1T-HfSe2 (space group P-3m1); rVV10; volume of the unit cell (3 atoms) 77.35 Å³
Cl₂Cu₂Te (space group P-1); r2SCAN+rVV10; volume of the unit cell 212.3 Å³; number of formula units Z 2
tricesium bismuthide (space group P6₃/mmc); PET-MAD-S 1.6 (machine-learned potential); volume of the unit cell 427.3 Å³; number of atoms in the cell 8
Cu₂LaO₂SSbSe (space group Imm2); SevenNet-l3i5+D3(BJ) (machine-learned potential); volume of the unit cell 519.6 Å³; number of formula units Z 4
Se₅UY (space group Pmmn); r2SCAN; volume of the unit cell 322.8 Å³; number of formula units Z 2; volume per atom 23.06 Å³
TiMoGe4 (space group F222); LDA; volume of the unit cell 355.9 Å³; number of formula units Z 4
Al₂CuPt (space group Cmmm); N12; volume of the unit cell 109.0 Å³; number of atoms in the cell 8
HfCr4Al3 (space group P4/mmm); PET-OMat-S (machine-learned potential); volume of the unit cell 118.9 Å³; number of atoms in the cell 8; volume per atom 14.86 Å³
WMoGe2Si2 (space group P4mm); PET-OMat-S (machine-learned potential); volume of the unit cell 86.94 Å³; number of atoms in the cell 6
Al₂CuPd₆ (space group Fmmm); PET-MAD-S 1.6 (machine-learned potential); volume of the unit cell (Z = 4) 510.8 Å³; volume per atom 14.19 Å³
Au₃PdPt₈ (space group C2/m); EAM (force field); volume of the unit cell (Z = 2) 372.6 Å³
RbCdRuBr6 (space group C2); r2SCAN+rVV10; volume of the unit cell 1177 Å³; number of atoms in the cell 36; volume per atom 32.70 Å³
Mg₂O₆SiSn (space group R3); PBE; volume of the unit cell (hexagonal axes) 308.7 Å³; number of formula units Z 3; volume per atom 10.29 Å³
CaSnAs (space group P4/nmm); r2SCAN+rVV10; volume of the unit cell 160.3 Å³; number of formula units Z 2
FePt₄ (space group I4/m); r2SCAN; volume of the unit cell (Z = 2) 148.4 Å³
Ga₂ZnZr (space group P4/mmm); r2SCAN; volume of the unit cell (Z = 1) 66.08 Å³; volume per atom 16.52 Å³